a dielectric-dependent hybrid + SOC predicts that Ba0.5Ca0.5ZrO3/KTaO3 on Ba0.5Ca0.5ZrO3(001) has a band offset VBM(Ba0.5Ca0.5ZrO3) − VBM(KTaO3) of -0.489 eV, a calculated band gap Eg of Ba0.5Ca0.5ZrO3 of 5.555 eV and a calculated band gap Eg of KTaO3 of 3.529 eV.

HSE06 + SOC gives the interface of MgSeTe (18.75% Te) with GaSb, coherently strained to (110)-oriented GaSb a band offset VBM(MgSe0.8125Te0.1875) − VBM(GaSb) of -2.007 eV, a calculated band gap Eg of MgSe0.8125Te0.1875 of 2.832 eV and a calculated band gap Eg of GaSb of 0.593 eV.